Calculated properties

[PBEsol] Y₄Hf₂ZrO₁₂ in P1, No. 1: unit cell volume = 245.5 Å³, number of atoms in the cell = 19, volume per atom = 12.92 Å³
[PET-MAD-S 1.6 (machine-learned potential)] CsRbMg₂Bi₂ in P4mm, No. 99: unit cell volume = 223.2 Å³, number of formula units Z = 1
[PBE+D3] Sr5Nb4O15 in P-3c1: unit cell volume (48 atoms) = 639.4 Å³, volume per atom = 13.32 Å³
[PET-OMat-S (machine-learned potential)] Cd₂SeS in Pmn2₁, No. 31: unit cell volume = 223.8 Å³, number of formula units Z = 2
[r²SCAN] LuAl₃N₄ in P3m1, No. 156: unit cell volume (Z = 1) = 95.02 Å³
[r²SCAN] NaBi2ScO6 in R3: unit cell volume (hexagonal axes) = 421.2 Å³, number of atoms in the cell = 30, volume per atom = 14.04 Å³
[rSCAN] zinc-blende ZnS: unit cell volume = 155.4 Å³, number of formula units Z = 4
[r²SCAN] Zr₃CoZn in P4/mmm, No. 123: unit cell volume (Z = 16) = 1506 Å³
[PBEsol] Cs₂Pb₂Br₃Cl₃ in Cm, No. 8: unit cell volume = 702.9 Å³, number of formula units Z = 2
[r²SCAN] Ti₅SiSb₂ in I4/mcm, No. 140: unit cell volume (Z = 4) = 552.3 Å³
[r²SCAN] NaGdSe₂ in R3̄m, No. 166: unit cell volume (hexagonal axes, 12 atoms) = 313.6 Å³
[r²SCAN] LaNiSn3 in Pmn21: unit cell volume (Z = 2) = 242.6 Å³
[r²SCAN] Ag2HgGeSe3Te in Cm: unit cell volume = 445.6 Å³, number of formula units Z = 2
[r²SCAN] In₄AlN₅ in Imm2, No. 44: unit cell volume = 288.4 Å³, number of atoms in the cell = 20, volume per atom = 14.42 Å³
[r²SCAN] perovskite TbMnO₃: unit cell volume = 227.2 Å³, number of atoms in the cell = 20
[PBEsol] NaTlSe₂ in I4̄m2, No. 119: unit cell volume (8 atoms) = 199.7 Å³